First-principles data

Within PBE0, B on Si's site next to interstitial O in β-Si3N4 (P63/m) (remark: the host may rearrange around B_Si–O_i(-3); B_Si–O_i can rearrange into a lower defect) is found to have a (-/3-) CTL above the VBM of 3.44 eV.
orthorhombic calcium manganite (Cmcm) was studied in r2SCAN+U, where its electron effective mass along the c axis equals 0.58 m_e, its electron effective mass along b equals 17 m_e and its effective electron mass in the a direction equals 25 m_e.
Within r²SCAN, orthorhombic Y$_{3}$In$_{11}$ (Immm) is found to have an ε$_{1}$ at 633 nm of -13 and an absorptive part ε$_{2}$ of the complex permittivity for 633 nm light of 28.
tetragonal Mg$_{2}$IrAu (I4/mmm) was studied in r²SCAN, where its principal EFG component V$_{zz}$ at the Mg site equals -0.53 ×10²¹ V/m², its electric field gradient asymmetry η at the magnesium nucleus equals 0.00, its Mg NQCC (absolute value) equals 2.54 MHz and its highest Mg NQR frequency equals 0.762 MHz.